Computed values

compound & symmetry & functional & remark & result \\
\hline
GdZrCu4Si4 & P4/mmm & r²SCAN & - & unit cell volume (Z = 1) 149.8 Å³ \\
InBiO$_2$ & R$\bar{3}$m & SevenNet-0 (machine-learned potential) & - & unit cell volume (hexagonal axes, Z = 3) 209.5 Å³; volume per atom 17.46 Å³ \\
Hf$_8$NiCo$_3$ & P4/mmm & r²SCAN & - & unit cell volume 213.7 Å³; number of formula units Z 1 \\
Sr$_2$Au$_3$Ga & Fmmm & r²SCAN & - & unit cell volume 1220 Å³; number of formula units Z 8 \\
MgY$_4$Se$_7$ & Cm & MACE-MPA-0 (machine-learned potential) & - & unit cell volume 610.4 Å³; number of formula units Z 2; volume per atom 25.43 Å³ \\
BaLuO$_6$Br & P312 & PBEsol & - & unit cell volume (9 atoms) 139.1 Å³; volume per atom 15.45 Å³ \\
ZrHSCl & R3m & r2SCAN+rVV10 & - & unit cell volume (hexagonal axes, 12 atoms) 203.9 Å³ \\
sodium hexafluorotantalate & P4$_2$/mcm & r²SCAN & - & unit cell volume (16 atoms) 218.8 Å³ \\
Cr$_5$Rh & P4/mmm & r²SCAN & doubtful & unit cell volume (Z = 1) 79.37 Å³; volume per atom 13.23 Å³ \\
Nb$_3$Co$_8$ & C2/m & PBE & - & unit cell volume 274.1 Å³; number of formula units Z 2 \\
Pd$_6$Cu$_2$B & Fm$\bar{3}$m & MACE-MPA-0 (machine-learned potential) & - & unit cell volume 508.1 Å³; number of atoms in the cell 36 \\
Mg2Si2AsP3 & C2 & r2SCANh & - & unit cell volume 341.6 Å³; number of formula units Z 2 \\